We ran PBEsol+DMFT on Pd4Pt4SiGe3 [I4mm] and found that its Sommerfeld coefficient γ is 3.82 mJ/(mol K²).
When BaSrRu2O6 [P63/mmc, #194] (under 2 GPa) is calculated with PBEsol+DMFT, the Sommerfeld coefficient γ is 37.25 mJ/(mol K²).
We ran PBEsol+DMFT on the (10-10) Mo2CrRuN4 surface [P-3m1, #164] (slab thickness = 12.2 Å) and found that its Sommerfeld coefficient γ is 27.008 mJ/(mol K²).
When NbW3S3Se5 [P3m1, #156] is calculated with PBEsol+DMFT, the Sommerfeld coefficient γ is 8.09 mJ/(mol K²).
We ran PBEsol+DMFT on RuPtNiAl3 [P4mm, #99] and found that its Sommerfeld coefficient γ is 4.176 mJ/(mol K²).
We ran PBEsol+DMFT on Ti3InN [Pm-3m, #221] and found that its Sommerfeld coefficient γ is 13.995 mJ/(mol K²).
We ran PBEsol+DMFT on the (10-10) surface of D019 TiCo3 [P63/mmc] (8.7 Å film) and found that its Sommerfeld coefficient γ is 27.176 mJ/(mol K²).
When Mo2O3 [R-3c, #167] (uniaxially strained by -1% along [11-20]) is calculated with PBEsol+DMFT, the Sommerfeld coefficient γ is 1.015 mJ/(mol K²).
When ZrNiZnAl [P-6m2, #187] is calculated with PBEsol+DMFT, the Sommerfeld coefficient γ is 3.648 mJ/(mol K²).
We ran PBEsol+DMFT on TaVGe2Si2 [Amm2] and found that its Sommerfeld coefficient γ is 5.952 mJ/(mol K²).
We ran PBEsol+DMFT on La3CoAl3Si2 [P-62m] and found that its Sommerfeld coefficient γ is 8.748 mJ/(mol K²).
When SrCaIrRh3 [R3m, #160] (biaxial ε_∥ = +3%, (11-20) plane) is calculated with PBEsol+DMFT, the Sommerfeld coefficient γ is 22.494 mJ/(mol K²).
We ran PBEsol+DMFT on VMoNbS6 [Cm, #8] and found that its Sommerfeld coefficient γ is 7.821 mJ/(mol K²).
We ran PBEsol+DMFT on Ba2CoGe [Cm] and found that its Sommerfeld coefficient γ is 13.804 mJ/(mol K²).
We ran PBEsol+DMFT on MgNi2Al [P4/mmm, #123] (uniaxially strained by +2.25% along [110]) and found that its Sommerfeld coefficient γ is 5.576 mJ/(mol K²).
We ran PBEsol+DMFT on Pd2In [Pnma, #62] and found that its Sommerfeld coefficient γ is 2.907 mJ/(mol K²).